At the r2SCAN meta-GGA level, MgMn5Rh6 (Immm) shows a ΔH<sub>f</sub> of -0.4 eV per atom.

According to DFT-LDA, ZrTiHfS6 (Cm) (remark: doubtful: it includes the strain energy of another functional's geometry) has a ΔH<sub>f</sub> of -1.6 eV per atom.